Calculated properties

compound; space group; system; functional; remark; result
tetragonal Pd4Ag3; I4/mmm; -; r²SCAN; -; E_form -0.05 eV atom⁻¹
scheelite-type BaWO4; I41/a; (001) surface; r²SCAN; -; surface IP 7.19 eV
rhombohedral Sr6N2Te3; R-3c; -; r2SCAN+rVV10; -; "N 2p orbital occupancy per atom 4.9; occupied N 2p band centre relative to the VBM -0.74 eV; Te 5s orbital occupancy per atom 1.8; occupied Te 5s band centre relative to the VBM -10.65 eV; Te 5p orbital occupancy per atom 5.4; occupied Te 5p band centre relative to the VBM -2.30 eV"
tetragonal TiPd4Zn5; P4/mmm; -; r²SCAN; -; "free-carrier plasma frequency 4.33 eV; rms band velocity at the Fermi level 5.04 ×10⁵ m/s; bulk resistivity × electron mean free path 14.0 ×10⁻¹⁶ Ω m²; minimum unscreened plasma frequency 2.17 eV; maximum plasma frequency 5.08 eV; resistivity scaling figure of merit ρλ for the best axis 10.3 ×10⁻¹⁶ Ω m²"
Cs2ZnSF2; Pnma; -; HSE06; -; calculated band gap 4.16 eV
monoclinic C5H7NO; P21/c; -; r2SCAN+rVV10; -; "abs(C_Q) for N 2.67 MHz; highest nuclear quadrupole resonance frequency of nitrogen 2.29 MHz"
tetragonal CaY2Au3; P4/mmm; -; r²SCAN; -; calculated band gap 0.00 eV
monoclinic potassium germyl; P21/m; Li dopant on a Ge site, in equilibrium with the phases into which the crystal would decompose; r2SCAN with HSE06 band edges; -; "formation energy in the +1 charge state with the Fermi level at the valence band maximum -0.43 eV; formation energy in the -1 charge state with the Fermi level at the valence band maximum 3.50 eV"
tetragonal Ti2NiRuSb2; I-42d; -; r²SCAN; -; "m_e* (DOS) 1.7 m0; conduction-band effective DOS at room temperature 5.7e+19 per cm³; energy separation to the next conduction band 0.00 eV; effective mass of a hole (m*_h) 0.99 m0; density of states effective mass of holes 0.92 m0; effective density of states in the valence band at room temperature 2.2e+19 per cm³"
CsBaTaS4; P21/m; -; r2SCAN+rVV10; -; bulk modulus B 13 GPa
monoclinic Rb3KZn2Pb2; Pm; -1.5% biaxial strain in the (001) plane; WC; doubtful: the gap is so narrow that the bands may be crossed or inverted; calculated band gap 0.11 eV
CuPt-ordered Ga0.5Al0.5As; -; -; r²SCAN; -; "isotropic average of the static dielectric tensor 11.8; average polar optical phonon (POP) energy 41 meV; mean phonon energy 26 meV"
orthorhombic ordered Ge0.125Si0.875C; Pmm2; -; r²SCAN; -; "density 3.60 g/cm³; ΔE vs. competing phases 51 meV atom⁻¹; cohesive energy per atom 6.30 eV atom⁻¹"
ZnNiSnF6; P312; 119Sn Mössbauer spectrum; r²SCAN; -; "isomer shift at Sn nuclei (CaSnO3 or SnO2 standard) 4.59 mm/s; quadrupole splitting ΔE_Q of Sn 0.17 mm/s; tin electric field gradient (V_zz) -2.02 ×10²¹ V/m²; Sn quadrupolar asymmetry parameter η_Q 0.01"
tetragonal Hf5Te4(110)/tetragonal zirconium silicon selenide (001) interface; -; -; r2SCAN+rVV10; -; "separation work 0.897 J m⁻²; smallest cross-interface atomic separation 2.74 angstrom; contact potential difference (CPD) -1.42 eV"
monolayer Sb2Te3 on As(01-12); -; -; r2SCAN+rVV10; -; "unrelaxed work of separation W_sep 0.350 J m⁻²; interfacial spacing 3.279 angstrom; work function Φ of the contact 4.409 eV; shift of the vacuum level caused by the 2D overlayer 0.006 eV"
K2CaZnSTe2; Cm; -; GGA-PBEsol; -; ε_s 9.1
Sn3O4; P21/c; interstitial H, in the growth that favours it most; r2SCAN+rVV10 with HSE06 band edges; -; defect formation energy at mid-gap 0.91 eV
trigonal Fe3Al2Si; P-3m1; +1% biaxial strain in the (0001) plane; r²SCAN; -; net spin moment 0.18 μB per atom
orthorhombic NaLiGeBr4; Imma; -; r2SCAN+rVV10 shifted to the HSE06 gap; -; "long-wavelength refractive index 2.02; ε_inf 4.09; index of refraction n for 589 nm light 2.11; long-wavelength birefringence 0.038; optical birefringence at 589 nm 0.047; ν_d 16"
BaCu2GeS4; P3121; Co on Cu's site; r2SCAN with HSE06 band edges; further charges may be stable; "zero-phonon energy for electron capture at a centre of charge +1 1.45 eV; d_FC (electron capture, initial charge state +1) 0.24 eV; mean energy of the phonons coupled to electron capture by a center of charge +1 26 meV; HR factor S, lower limit (e⁻ capture, charge state +1) 9.3; classical energy barrier to non-radiative electron capture by the defect in charge state +1 1.50 eV; PL band maximum ħω_max for radiative capture of a CBM electron in charge state +1 1.21 eV"
hexagonal CrMnB4; P6/mmm; -; r²SCAN; -; calculated band gap 0.00 eV
K4US5; I4; -; r2SCAN+rVV10 shifted to the HSE06 gap; -; "calculated excess of the optical onset over the energy gap 0.24 eV; threshold energy for direct absorption of 10 per micrometer 2.65 eV; direct absorption coefficient at 589 nm 0.00 per μm; ideal PCE at 0.5 μm absorber thickness (direct transitions only) 11.3 %"
beta-tin tetraborate; -; -; a calculation of effective masses (r2SCAN on HSE06's structure, without spin-orbit coupling); -; "electron density-of-states effective mass 0.66 m0; density of states effective mass of holes m_dh 1.75 m0; mean hole effective mass m_h* 1.80 m0; minimum interband spacing to the next-higher band over near-edge electron states 0.82 eV; smallest principal value of the conduction-band effective mass tensor 0.63 m0; electron effective mass in the heaviest direction 0.74 m0"
rhombohedral Li2Lu2Pd2SiGe; R3m; 1 + 1 superlattice; HSE06; -; mean atomic volume 16.2 Å^3/atom
orthorhombic Zr5Ir6In; Immm; -; r²SCAN; -; "distance between the nearest iridium and indium atoms 2.82 angstrom; distance between the nearest zirconium and iridium atoms 2.82 angstrom"
copper(111) coating on rock salt-structured titanium nitride (110); -; -; r2SCAN+rVV10; -; "ideal work of separation (W_sep) 2.67 J m⁻²; work of adhesion (capped at twice the metal surface energy) 2.67 J m⁻²; angle of contact 64 deg; interfacial separation 2.13 angstrom"
orthorhombic Cs2PdAs; Cmcm; -; r2SCAN+rVV10; -; net spin moment 0.14 μB per atom
rhombohedral Na6TlF12; R-3; -; r²SCAN; -; electron effective mass m* 3.60 m0
monoclinic Sc2InS4; C2/m; -; r2SCAN, from the elastic constants; -; "polycrystalline longitudinal sound velocity 4.60 km s⁻¹; polycrystalline transverse sound velocity 2.88 km s⁻¹; elastic Debye temperature 324 K"
orthorhombic Cr3BO6; Pnma; -; r2SCAN+U; -; net spin moment 0.00 μB per atom
Al4B6O15; R3; interstitial Al; HSE06; -; "(2−/3−) CTL above the VBM 7.09 eV; (2−/3−) CTL below the CBM 0.67 eV"